First-principles data

When Ba$_{2}$TeSe$_{2}$S (P1) is calculated with mBEEF, the volume of the unit cell is 212.9 Å³ and the number of formula units Z is 1.
When Nb$_{3}$TaP$_{4}$ (C2) is calculated with PBEsol, the unit-cell volume is 248.5 Å³ and the number of formula units Z is 2.
We ran PBEsol on Mn$_{2}$Ge (P6$_{3}$/mmc) and found that its volume of the unit cell (Z = 2) is 72.90 Å³.
When BaPoB$_{2}$O$_{6}$ (R$\bar{3}$) is calculated with PBEsol, the volume of the unit cell (hexagonal axes) is 425.4 Å³, the number of atoms in the cell is 30 and the volume per atom is 14.18 Å³.
When ZnLi$_{6}$S$_{4}$ (P6$_{3}$mc) is calculated with r2SCAN, the volume of the conventional unit cell is 352.8 Å³ and the number of atoms in the cell is 22.
When TmNi3RuB4 (Pmn21) is calculated with PBE, the unit cell volume is 185.9 Å³ and the number of formula units Z is 2.
When RbTlCu2I4 (I222) is calculated with SevenNet-0 (machine-learned potential), the unit cell volume (Z = 2) is 708.6 Å³.
When MoSeTe (C2/m) is calculated with rev-vdW-DF2, the cell volume is 553.0 Å³ and the number of atoms in the cell is 24.
When palladium ditelluride (Pa$\bar{3}$) is calculated with r2SCAN, the cell volume is 297.6 Å³, the number of formula units Z is 4 and the volume per atom is 24.80 Å³.
We ran r2SCAN on RhRuBaB$_{2}$ (I$\bar{4}$m2) and found that its volume of the unit cell is 178.2 Å³ and its number of formula units Z is 2.
We ran SCAN on Cs$_{2}$SiCl$_{5}$Br (I4mm) and found that its conventional cell volume (18 atoms) is 547.8 Å³.
When Ta$_{2}$WVC$_{4}$ (R$\bar{3}$m) is calculated with PBEsol, the volume of the conventional unit cell (hexagonal axes, 24 atoms) is 246.5 Å³.
We ran r2SCAN on La$_{2}$ONCl (C2/m) and found that its conventional cell volume is 439.8 Å³ and its number of atoms in the cell is 20.
We ran r2SCAN on Y2IrB10 (Pbam) and found that its unit-cell volume is 267.5 Å³ and its number of atoms in the cell is 26.
We ran r2SCAN on SrSi7P10 (P1) and found that its cell volume V (Z = 1) is 365.9 Å³.
When Ga$_{4}$In$_{2}$Ba$_{3}$ (P3m1) is calculated with r2SCAN, the volume of the conventional unit cell is 566.8 Å³ and the number of atoms in the cell is 18.
We ran LDA on antiperovskite AlTi$_{3}$C and found that its conventional cell volume (Z = 1) is 69.39 Å³ and its volume per atom is 13.88 Å³.
We ran PBEsol on FeRh$_{2}$Se$_{6}$ (C2/m) and found that its unit-cell volume is 322.0 Å³, its number of formula units Z is 2 and its volume per atom is 17.89 Å³.
When In$_{5}$AlGa$_{2}$N$_{8}$ (P1) is calculated with BEEF-vdW, the unit cell volume is 228.6 Å³ and the number of atoms in the cell is 16.
We ran HSE03+SOC on MgSc2Au (P4/mmm) and found that its volume of the conventional unit cell (Z = 1) is 84.34 Å³.
We ran r2SCAN on Hg$_{5}$Mg$_{2}$S$_{7}$ (R3m) and found that its volume of the unit cell (hexagonal axes, Z = 3) is 1052 Å³.
When Ca3Pt4Al7 (C2/m) is calculated with r2SCAN, the unit cell volume is 516.9 Å³ and the number of formula units Z is 2.
When Sn$_{2}$PbI$_{6}$ (R$\bar{3}$m) is calculated with r²SCAN+rVV10, the unit-cell volume (hexagonal axes, Z = 3) is 1112 Å³.
When Ti2S2SeTe (P3m1) is calculated with LDA, the conventional cell volume is 121.0 Å³ and the number of formula units Z is 1.
We ran PBE on Tm3CoAl5 (R-3) and found that its cell volume (hexagonal axes) is 1042 Å³ and its number of formula units Z is 6.
When chlorine (Pbca) is calculated with LDA, the volume of the unit cell (16 atoms) is 368.3 Å³.
When Al$_{9}$NiRu$_{2}$Ti$_{4}$ (P4mm) is calculated with HISS, the volume of the conventional unit cell is 233.0 Å³ and the number of atoms in the cell is 16.
We ran r2SCAN on AuO (P2$_{1}$/c) and found that its unit cell volume is 118.0 Å³, its number of atoms in the cell is 8 and its volume per atom is 14.75 Å³.
When Sc(SO4)Br (P4/nmm) is calculated with r²SCAN+rVV10, the cell volume V is 225.3 Å³ and the number of atoms in the cell is 14.
We ran r2SCAN on AuWNbTi (P4/nmm) and found that its unit cell volume (8 atoms) is 135.0 Å³.
When InY$_{5}$N$_{6}$ (P2/m) is calculated with PBEsol, the cell volume V is 168.5 Å³ and the number of formula units Z is 1.
When GaCr$_{2}$Ge (P4/nmm) is calculated with r2SCAN, the conventional cell volume (16 atoms) is 250.6 Å³.